DFT results

According to r²SCAN, monoclinic Bi2 I1 In1 S4 [C2/m] (biaxially strained by +1.5% in the (001) plane) has a me* of 0.38 m₀.
At the Eliashberg theory (on r2SCAN's linear response, with PBEsol's spin-orbit correction) level, cubic Laves phase HfW2 shows a r2SCAN electronic specific heat coefficient γ, including any spin-orbit correction of 3.08 mJ/(mol K²), an anisotropic Migdal–Eliashberg critical temperature Tc (r²SCAN, SOC-corrected where applicable) of 0.0 K, an electron-phonon mass enhancement parameter λ at the r2SCAN level, after any spin-orbit coupling correction of 0.19, a superconducting critical temperature Tc (isotropic Migdal–Eliashberg, r2SCAN, with any spin–orbit coupling correction) of 0.0 K, an electron–phonon coupling constant times mean square phonon energy of 65.9 meV² and an ω_log (r2SCAN, with any SOC correction) of 17.4 meV.